KBaSb (Pnma) by r2SCAN+rVV10 => cell volume 483.5 Å³, number of formula units Z 4, volume per atom 40.29 Å³
HfNb (P2₁/m) by vdW-DF => volume of the conventional unit cell 82.96 Å³, number of atoms in the cell 4
SrYTe2 (P4/mmm) by r2SCAN+rVV10 => volume of the conventional unit cell 128.9 Å³, number of atoms in the cell 4
Mo₂S₃Se (R3m) by rVV10 => volume of the conventional unit cell (hexagonal axes) 688.9 Å³, number of formula units Z 6
Ag₂Mo₂O₇ (P1̄) by DFT-r2SCAN => unit-cell volume (22 atoms) 301.6 Å³
CoMnGaCrN4 (P3m1) by DFT-r2SCAN => volume of the conventional unit cell 79.36 Å³, number of formula units Z 1
Co₃PtCu (R3m) by SevenNet-0 (machine-learned potential) => unit-cell volume (hexagonal axes) 184.6 Å³, number of atoms in the cell 15
NaLiZnS₂ (P3m1) by DFT-r2SCAN => unit cell volume 90.58 Å³, number of formula units Z 1
BiMgGaS₄ (Imma) by DFT-r2SCAN => cell volume (Z = 4) 625.5 Å³
Pb2SnS3 (Immm) by DFT-r2SCAN => conventional cell volume (Z = 2) 311.7 Å³, volume per atom 25.97 Å³
LiSi₅C₅ (P3m1) by DFT-r2SCAN => unit cell volume 238.9 Å³, number of atoms in the cell 22
CaRu₂C₂ (Fddd) by DFT-r2SCAN => unit-cell volume 537.6 Å³, number of formula units Z 8